Calculated properties

Q: What does r²SCAN give for AgScMnCl6 in No. 149?
A: The unit cell volume (Z = 1) is 213.6 Å³.

Task: estimate the r2SCAN+rVV10 result for Cs2Pt(CN)6 in No. 225.
Answer: volume of the unit cell 1310 Å³, number of atoms in the cell 60 and volume per atom 21.84 Å³

Q: What does GGA-PBE give for MgYAuSn in F-43m?
A: The unit-cell volume (16 atoms) is 367.0 Å³.

Task: estimate the MACE-MPA-0 (machine-learned potential) result for Fe6CoMnNi2 in No. 99.
Answer: conventional cell volume 114.9 Å³, number of formula units Z 1 and volume per atom 11.49 Å³

Task: estimate the OFR2 result for Ti2TaGeSi5 in No. 5.
Answer: unit cell volume (Z = 2) 258.0 Å³

Task: estimate the r2SCAN+rVV10 result for BaGaSi in No. 187.
Answer: volume of the conventional unit cell (3 atoms) 79.17 Å³ and volume per atom 26.39 Å³

Task: estimate the r²SCAN result for HfWO4 in C2/m.
Answer: volume of the unit cell 275.8 Å³ and number of formula units Z 4

Task: estimate the PET-OMat-S (machine-learned potential) result for MoFeAl in No. 107.
Answer: unit cell volume (6 atoms) 79.68 Å³

Q: What does r²SCAN give for Ba4AuZn in No. 123?
A: The volume of the conventional unit cell (Z = 1) is 256.9 Å³ and the volume per atom is 42.82 Å³.

Q: What does HSE06 give for Fr4CuBr3 in No. 65?
A: The cell volume V is 853.2 Å³ and the number of formula units Z is 2.

Q: What does r²SCAN give for Zn3InGaS6 in R3m?
A: The volume of the unit cell (hexagonal axes, 33 atoms) is 678.2 Å³.

Task: estimate the LDA result for NiB2 in No. 59.
Answer: cell volume V (6 atoms) 45.73 Å³

Task: estimate the rev-vdW-DF2 result for Ga2ZrI6 in P-31m.
Answer: unit cell volume 348.8 Å³, number of formula units Z 1 and volume per atom 38.75 Å³

Q: What does GGA-PBEsol give for Mg3ZnO4 in No. 65?
A: The volume of the unit cell is 152.8 Å³ and the number of formula units Z is 2.

Task: estimate the r²SCAN result for LaOBr in No. 129.
Answer: cell volume V 131.2 Å³ and number of formula units Z 2

Task: estimate the MS2 result for ScPdP in No. 216.
Answer: cell volume V 213.5 Å³ and number of formula units Z 4

Q: What does HSE06 give for RbCuThSeS2 in No. 63?
A: The unit-cell volume is 676.6 Å³ and the number of formula units Z is 4.

Task: estimate the r²SCAN result for YSc3Cu4 in No. 123.
Answer: cell volume V (Z = 1) 143.2 Å³

Task: estimate the PET-OMat-S (machine-learned potential) result for TaW2Mo5 in No. 139.
Answer: unit cell volume (Z = 2) 258.3 Å³ and volume per atom 16.14 Å³

Task: estimate the r²SCAN result for C15 LaNi2.
Answer: cell volume V (Z = 8) 390.7 Å³

Q: What does GGA-PBEsol give for LuZnPO in No. 166?
A: The cell volume (hexagonal axes, 24 atoms) is 371.2 Å³ and the volume per atom is 15.47 Å³.

Task: estimate the r2SCANh result for L21 Cu2NiSn.
Answer: unit cell volume (Z = 4) 215.0 Å³

Task: estimate the r²SCAN result for HoTm in P4/mmm.
Answer: volume of the conventional unit cell (2 atoms) 61.16 Å³

Q: What does HSE06 give for NbW2 in No. 12?
A: The unit cell volume is 196.2 Å³ and the number of formula units Z is 4.